Mn₂GaV₂Se₈ (space group Imm2, orthorhombic) by r2SCAN meta-GGA -> elastic stiffness C44 32.7 GPa, elastic stiffness C55 32.0 GPa, elastic stiffness C66 15.8 GPa
Zr₃NbAl₂C₂ (space group P3m1, trigonal) by r2SCAN meta-GGA -> Zr 4d PDOS per atom integrated over occupied states 2.9, occupied Zr 4d band centre relative to EF -2.36 eV, Nb 4d PDOS per atom integrated over occupied states 4.1, occupied Nb 4d band centre relative to EF -2.73 eV, Al 3p PDOS per atom integrated over occupied states 2.2, occupied Al 3p band centre relative to EF -2.13 eV
Zn(NO3)2 (space group R-3) by r2SCAN meta-GGA -> Pugh's ductility index (B/G) 2.47, longitudinal sound velocity vL 4.72 km/s, transverse wave speed cT 2.42 km/s, mean acoustic wave velocity 2.71 km/s, Debye characteristic temperature 360 K, amorphous limit of the lattice thermal conductivity 1.1 W m⁻¹ K⁻¹
PdPS₄ (space group P1̄, triclinic) by r2SCAN+rVV10 -> K0 15 GPa
Y₂Pd₂Cu₁₅ (space group R3̄m, rhombohedral) by r2SCAN meta-GGA -> σ_abs/V for a small spherical nanoparticle in water at λ = 400–700 nm 18 μm²/μm³, σ_abs/V for a small spherical nanoparticle in water at λ = 700–1350 nm 4.1 μm²/μm³
LaAg₃AuSi₂ (space group Amm2, orthorhombic) by SevenNet-l3i5 (machine-learned potential) -> volume 19.6 Å^3/atom
Ti₃SnO₈ (space group Cmmm, orthorhombic) by the RPA on the rivals' mixture (on r2SCAN's orbitals) -> RPA energy with respect to decomposition products 23 meV atom⁻¹
Zr₃Rh₂PdZnAl₂ (space group Amm2, orthorhombic) by r2SCAN meta-GGA -> unscreened Drude plasma frequency ħω_p 3.26 eV, minimum unscreened plasma energy over polarizations 2.16 eV, lowest plasmon energy 15.56 eV, αs (opaque sample) 42 %, visible transmittance T_vis at a film thickness of 10 nm 17 %, width of the hyperbolic region 0.00 eV
AuFe2Zn (space group P4/mmm) by HSE06 hybrid DFT -> density of states within about 0.2 eV of the Fermi energy 0.320 states/eV per atom, spin polarization ratio near the Fermi energy -28.40 %, G_VRH 55.94 GPa, aggregate Young's modulus Y (VRH) 146.2 GPa, C11 177.8 GPa, C12 135.0 GPa
Ag5InSn (space group C2/c), (20-1) surface by r2SCAN meta-GGA -> surface energy per unit area 0.77 J/m2
Zn₆Te₅Se (space group Cm, monoclinic) by Stillinger-Weber (force field) -> Debye temperature from elastic wave velocities 228.2 K
scandium(III) telluride (Sc₂Te₃) (space group Immm, orthorhombic), (010) surface, terminated by Sc₂Te₃ over Sc₂Te₃, from the bulk band edges by HSE06 hybrid DFT -> CBM depth below vacuum 4.28 eV
LaAu₂ZnAl₂(112̄0) slab (space group P3̄m1, trigonal), film thickness 6.6 Å by SevenNet-l3i5 (machine-learned potential) -> surface energy per unit area 0.82 J/m2
AuCuCl₆ (space group R3̄, rhombohedral) by rev-vdW-DF2 -> wavenumber of the lowest-lying optical phonon at the Brillouin zone centre (negative if imaginary) 67.76 cm^-1
Cs₂BeH₄ (space group Pnma, orthorhombic) by r2SCAN meta-GGA -> nearest-neighbour bond length d(Be–H) 1.46 Å, nearest-neighbour bond length d(Cs–H) 3.04 Å
K3Tm3NpS8 (space group R-3m) by r2SCAN+rVV10 shifted to the HSE06 gap -> no(589 nm) 2.22, index of refraction along c at a wavelength of 589 nm 2.05